Calculated properties

formula, space group, case, theory, remark, result
tetragonal IrTiCa, P4/nmm, -, r²SCAN, -, Vzz(Ca) -0.73 ×10²¹ V/m²; EFG asymmetry parameter η at the Ca site 0.00; magnitude of the Ca quadrupole coupling constant 0.717 MHz; highest Ca NQR frequency 0.154 MHz; Vzz(Ti) 2.63 ×10²¹ V/m²; EFG asymmetry parameter η at the Ti site 0.00
trigonal Zn₃Pt₂Sc₄, P3̄m1, -, r²SCAN, -, reflectance at a wavelength of 450 nm 39 %; reflectance at a wavelength of 550 nm 51 %; reflectance at a wavelength of 633 nm 64 %; reflectance at a wavelength of 650 nm 65 %
BAsH5Br, Cmc21, -, HSE12, -, calculated direct band gap 6.433 eV; median optical transition energy 10.12 eV
monoclinic Sn₂MnLi₄Se₇, Cc, -, r2SCAN+rVV10, -, calculated direct band gap 1.84 eV; calculated band gap with SOC 1.77 eV
rhombohedral BiLuMg₂O₆, R3, -, HSE06, -, cell volume per atom 12.0 A^3/atom
RhSnTe, P21/c, -, r²SCAN, -, maximum phonon wavenumber 236 cm^-1; highest LO phonon frequency at Γ 236 cm^-1; average phonon frequency 146 cm^-1; Debye temperature ΘD based on the mean phonon frequency ⟨ω⟩ 280 K; widest gap in the phonon density of states 0 cm^-1; zero-point energy 27.2 meV per atom
orthorhombic Y₄SbSe₃, Cmmm, -, r2SCAN+rVV10, -, bare intraband plasma frequency ħω_p 4.13 eV; lowest bare plasma energy over all polarisations 3.92 eV; lowest plasmon frequency 15.64 eV; Q_LSP (−ε′/ε″) at 633 nm 0.08; solar absorptance αs (opaque) 48 %; visible light transmittance of a 10 nm film 69 %
SrTl(110) deposited on CaO(100), -, -, r2SCAN+rVV10, this method failed a lab check: work of separation, work of separation W_sep 0.600 J/m²
rhombohedral WMg₃O₆, R3̄, "substitutional Nb on the W site (NbW), 3a position with (x, y, z) = (0, 0, 0)", r2SCAN with HSE06 band edges, -, emission bandwidth at 300 K for electron capture by a center of charge 0 0.72 eV
amorphous 45B₂O₃-32Al₂O₃-23P₂O₅ (mol%), -, -, r2SCAN+rVV10, a learned potential made the glass, vL 5.16 km s⁻¹; transverse sound velocity 3.05 km s⁻¹
cubic PbCo₆Gd₁₂, Im3̄, -, r²SCAN, -, max. atomic moment 7.17 Bohr magnetons; magnetisation μ0M 2.08 T; spin polarization ratio at the Fermi energy (absolute value) 9 %
trigonal AgAsTeO₆, P3̄1c, "substitutional N on the O site (NO), in equilibrium with the host's decomposition products", r2SCAN with HSE06 band edges, -, charge-state 0 formation energy (EF at the VB maximum) 4.23 eV; charge-state -1 formation energy (EF at the VB maximum) 5.54 eV